formula; symmetry; method; result
Sc3CuC4; Immm; DFT-r2SCAN; "plasma frequency ωp 3.16 eV; root mean square (RMS) electron velocity on the Fermi surface 3.84 ×10⁵ m/s; λ × ρ0 20.2 ×10⁻¹⁶ Ω m²; minimum plasma frequency 2.33 eV; max. plasma freq. 3.81 eV; ρ0λ along the best axis 14.0 ×10⁻¹⁶ Ω m²"
AuAsSe; Cm, #8; rVV10; minimum optical phonon frequency ω_min at the Γ point (imaginary modes negative) 60.02 cm^-1